When cubic YAl4Sn (space group #216) is calculated with r2SCAN meta-GGA, the energy above hull (E_hull) is 109 meV atom⁻¹, the cohesive energy (E_coh) is 3.83 eV/atom, the DOS(E_F) is 0.55 per eV per atom, the bare electronic specific heat coefficient γ is 7.80 mJ/(mol K²), the ρ_calc is 4.40 g cm⁻³ and the formation energy with SOC is -0.205 eV/atom. We ran r2SCAN meta-GGA on orthorhombic KV4O10 (space group #63) and found that its energy above hull (E_hull) is 0.0 meV atom⁻¹, its cohesive energy (E_coh) is 5.75 eV/atom, its DOS(E_F) is 0.14 per eV per atom, its bare electronic specific heat coefficient γ is 5.1 mJ/(mol K²) and its ρ_calc is 3.37 g cm⁻³. We ran r²SCAN+rVV10 on tetragonal CoInSn2Te (space group #123) and found that its energy above hull (E_hull) is 113 meV atom⁻¹, its cohesive energy (E_coh) is 3.48 eV/atom, its DOS(E_F) is 0.12 per eV per atom, its bare electronic specific heat coefficient γ is 1.45 mJ/(mol K²), its ρ_calc is 7.38 g cm⁻³ and its formation energy with SOC is -0.059 eV/atom. When monoclinic Sr3NpZr2N6 (space group #12) is calculated with r2SCAN meta-GGA, the energy above hull (E_hull) is 3 meV atom⁻¹, the cohesive energy (E_coh) is 5.66 eV/atom, the DOS(E_F) is 0.07 per eV per atom, the bare electronic specific heat coefficient γ is 2.2 mJ/(mol K²), the ρ_calc is 6.96 g cm⁻³ and the formation energy with SOC is -1.505 eV/atom. When monoclinic EuPd2(SO4)4 (space group #12) is calculated with r2SCAN meta-GGA, the energy above hull (E_hull) is 6 meV atom⁻¹, the cohesive energy (E_coh) is 4.38 eV/atom, the DOS(E_F) is 0.44 per eV per atom, the bare electronic specific heat coefficient γ is 23.7 mJ/(mol K²) and the ρ_calc is 3.82 g cm⁻³. When Sc2AuZn (space group P4/mmm) is calculated with r2SCAN meta-GGA, the energy above hull (E_hull) is 6 meV atom⁻¹, the cohesive energy (E_coh) is 3.88 eV/atom, the DOS(E_F) is 0.54 per eV per atom, the bare electronic specific heat coefficient γ is 5.08 mJ/(mol K²), the ρ_calc is 7.76 g cm⁻³ and the formation energy with SOC is -0.664 eV/atom. We ran r²SCAN+rVV10 on monoclinic Sr5Au2Bi5 (space group #12) and found that its energy above hull (E_hull) is 32 meV atom⁻¹, its cohesive energy (E_coh) is 3.40 eV/atom, its DOS(E_F) is 0.36 per eV per atom, its bare electronic specific heat coefficient γ is 10.2 mJ/(mol K²), its ρ_calc is 7.96 g cm⁻³ and its formation energy with SOC is -0.883 eV/atom. When tetragonal ordered In0.5Al0.5S (space group #140) is calculated with r2SCAN meta-GGA, the energy above hull (E_hull) is 0.0 meV atom⁻¹, the cohesive energy (E_coh) is 3.98 eV/atom, the DOS(E_F) is 0.015 per eV per atom, the bare electronic specific heat coefficient γ is 0.08 mJ/(mol K²) and the ρ_calc is 3.75 g cm⁻³. We ran r2SCAN meta-GGA on monoclinic CaZrFe2Si2C (space group #8) and found that its energy above hull (E_hull) is 128 meV atom⁻¹, its cohesive energy (E_coh) is 5.30 eV/atom, its DOS(E_F) is 0.37 per eV per atom, its bare electronic specific heat coefficient γ is 6.02 mJ/(mol K²) and its ρ_calc is 4.99 g cm⁻³. When trigonal Ag3ZnGa6 (space group #164) is calculated with r2SCAN meta-GGA, the energy above hull (E_hull) is 81 meV atom⁻¹, the cohesive energy (E_coh) is 2.65 eV/atom, the DOS(E_F) is 0.28 per eV per atom, the bare electronic specific heat coefficient γ is 6.6 mJ/(mol K²) and the ρ_calc is 7.92 g cm⁻³. We ran r2SCAN meta-GGA on tetragonal SrZnIn6 (space group #123) and found that its energy above hull (E_hull) is 20 meV atom⁻¹, its cohesive energy (E_coh) is 2.46 eV/atom, its DOS(E_F) is 0.28 per eV per atom, its bare electronic specific heat coefficient γ is 5.28 mJ/(mol K²) and its ρ_calc is 6.45 g cm⁻³. When triclinic Cu13Si2 (space group #2) is calculated with r2SCAN meta-GGA, the energy above hull (E_hull) is 28 meV atom⁻¹, the cohesive energy (E_coh) is 4.02 eV/atom, the DOS(E_F) is 0.27 per eV per atom, the bare electronic specific heat coefficient γ is 9.4 mJ/(mol K²) and the ρ_calc is 8.46 g cm⁻³.